{"compound": "MgV2O5 (magnesium vanadium oxide)", "space_group": "Cmcm", "system": "start: r²SCAN", "method": "G0W0@r2SCAN", "G0W0 quasiparticle band gap (r2SCAN starting point) [eV]": 3.51, "minimum spin-conserving direct band gap (r2SCAN+G0W0) [eV]": 3.53, "exchange splitting of the conduction band minimum from G0W0 on top of r2SCAN [eV]": 0.00, "valence band edge spin splitting (G0W0 on r2SCAN) [eV]": 0.00}
{"compound": "LiNi3AlO5 (lithium nickel aluminum oxide)", "space_group": "C2/m", "system": "start: r²SCAN", "method": "G0W0@r2SCAN", "G0W0 quasiparticle band gap (r2SCAN starting point) [eV]": 4.12, "minimum spin-conserving direct band gap (r2SCAN+G0W0) [eV]": 4.29, "exchange splitting of the conduction band minimum from G0W0 on top of r2SCAN [eV]": 0.00, "valence band edge spin splitting (G0W0 on r2SCAN) [eV]": 0.00}